At the r2SCAN level, Zr8Co2Pd (C2/m) shows an ε2 at 3 eV excluding the intraband (Drude) term of 18 and an ε2 at 5 eV excluding the intraband (Drude) term of 10. According to r2SCAN+rVV10, Sr4Pt3Bi8 (P-4m2) has an ε2 at 3 eV excluding the intraband (Drude) term of 6.2 and an ε2 at 5 eV excluding the intraband (Drude) term of 7.1.